Calculations on Lu2MnS4 (Fd-3m) with DFT-r2SCAN yield a Vzz(Lu) of 1.22 ×10²¹ V/m², an electric field gradient asymmetry η at the lutetium nucleus of 0.01, a Lu quadrupolar coupling magnitude of 103 MHz, a max. NQR freq. (Lu) of 22.1 MHz, a Vzz(Mn) of 0.00 ×10²¹ V/m² and a Vzz(S) of 3.59 ×10²¹ V/m².
With PET-OMat-S (machine-learned potential), we obtain for NbPd3Zn2 (P4/mmm) a GH of 63.62 GPa, a polycrystalline Young's modulus (Hill) of 167.8 GPa, a C11 of 249.9 GPa, a C12 of 90.79 GPa, a C13 of 129.8 GPa and a C33 of 190.4 GPa.
With r2SCAN and r2SCAN+rVV10, we obtain for tetragonal CaLa₂Se₄ (I4̄2d, No. 122) (remark: signs depend on the cell's orientation) a r41^el of -0.50 pm/V and a r63^el of -0.51 pm/V.
Calculations on Pb2UTeO8 (P21/c) with DFT-r2SCAN yield a hole polaron coupling constant (Froehlich alpha) of 3.40, a polaronic binding energy of a hole of 171 meV, a hole polaron effective mass of 3.2 m_e and an average energy of the polar longitudinal-optic modes of 48 meV.
Calculations on trigonal Nb₃SeICl₆ (P3m1, No. 156) with DFT-HSE06 yield a calculated band gap of 1.6 eV.
Calculations on monoclinic HfNbSi₂O₇ (C2, No. 5) with DFT-r2SCAN (remark: without LO-TO splitting) yield a maximum zone-center phonon frequency (no LO-TO splitting) of 1182 cm-1.
Calculations on monoclinic V₄CSe₅ (C2/m, No. 12) with DFT-r2SCAN yield a Vzz(C) of -1.74 ×10²¹ V/m² and an electric field gradient asymmetry η at the carbon nucleus of 0.21.
Calculations on the (100) surface plane of wurtzite-derived zinc antimony nitride (Cmc2₁, No. 36) with r2SCAN+rVV10 yield a VBM depth below vacuum of 5.8 eV.
Calculations on BaSrMn2O6 (P63/mmc) (at 300 K) with r2SCAN+U yield a cubic anharmonic force as a percentage of the harmonic force at classical thermal displacements of 15, a % of heat-carrying phonon scattering from 4ph processes of 14 and a 100 × κC/(κP + κC) of 9.
With r2SCAN+rVV10, we obtain for orthorhombic KNaSrCl₄ (Imma, No. 74) an E_hull of 69 meV/atom, a cohesive energy per atom of 3.78 eV atom⁻¹ and a volumetric mass density of 2.36 g/cm3.
Calculations on the PrHg(111)/hexagonal MoTe₂(0001) interface with r2SCAN+rVV10 (remark: this method failed a lab check: work of separation) yield an interface separation energy of 0.89 J/m2.
Calculations on an O interstitial in C-type scandia with DFT-HSE06 yield an ε(2+/+) − Ev of 0.46 eV, an Ec − ε(2+/+) of 5.26 eV, an ε(+/0) − Ev of 0.90 eV, an Ec − ε(+/0) of 4.81 eV, an ε(0/2-) − Ev of 2.22 eV and an Ec − ε(0/2-) of 3.49 eV.